Simulation summary

Task: estimate the r2SCAN result for orthorhombic Sr4IrZn3 [Pmm2, No. 25].
Answer: energy width ΔE of the hyperbolic window 0.00 eV and absorptive part ε_2 of the interband dielectric function averaged from 800 to 2500 nm 30

Q: What does PBEsol give for orthorhombic YWO4 [Cmmm, No. 65] (biaxial ε_∥ = -1%, (001) plane) (remark: without LO-TO splitting)?
A: The highest optical phonon frequency at Γ is 815 cm^-1.

Q: What does r2SCAN+rVV10 give for orthorhombic CsSrGaSe3 [Cmcm, No. 63]?
A: The calculated E_g (direct) is 1.55 eV.

Q: What does r2SCAN+rVV10 give for Tl3OCl [P63/mmc]?
A: The hull distance is 34 meV atom⁻¹, the cohesion energy is 3.10 eV per atom, the crystallographic density D_x is 8.68 g/cm3 and the formation energy with SOC is -0.778 eV per atom.

Task: estimate the r2SCAN+rVV10 result for BaYAgSeS2 [Cmcm].
Answer: VB1–VB2 splitting 0.00 eV

Task: estimate the HSE06 result for rhombohedral PbGe3Br8 [R-3m, No. 166].
Answer: calculated E_g (direct) 3.00 eV, calculated fundamental gap including spin–orbit effects 2.87 eV and calculated spin-orbit-corrected direct band-gap energy 2.87 eV

Q: What does r2SCAN+rVV10 with HSE06 band edges give for Mn on Hg's site in BaHgSe2 [Pmc21] (site 2b at 0.5 0.14 0.51)?
A: The ZPL (e⁻ capture at q = +1) is 1.22 eV.

Task: estimate the r2SCAN result for BaPt4In4 [P42/nmc].
Answer: g(E_F) 0.48 per eV per atom

Q: What does PBEsol give for a Bi_Ge center in tetragonal zinc germanate (Zn2GeO4) [I4_1/amd, No. 141] (site fraction 1/4)?
A: The energy of substitution is 2.84 eV.

Task: estimate the PBEsol result for orthorhombic CdZn2S2Se [C222, No. 21].
Answer: min. optical phonon freq. at Γ (imag. as negative) 27.65 cm^-1

Q: What does r2SCAN+U give for orthorhombic Fe4OF7 [Cmc2_1, No. 36]?
A: The hull distance is 29 meV atom⁻¹ and the crystallographic density D_x is 4.29 g/cm3.

Q: What does r2SCAN with HSE06 band edges give for F on O's site in Sr3MoO6 [P21/c] (site 4e at 0.4 0.24 0.06) (remark: further charges may be stable)?
A: The E_ZPL (hole capture, initial charge 0) is 2.93 eV, the Franck–Condon shift for hole capture at charge 0 is 0.92 eV, the avg. phonon energy (h⁺ capture at q = 0) is 77 meV, the lower bound on the Huang–Rhys factor S for hole capture in charge state 0 is 11.9, the classical activation energy for non-radiative capture of a hole by the defect with charge 0 is 1.10 eV and the luminescence band maximum for radiative capture of a hole by the defect with charge 0 is 2.01 eV.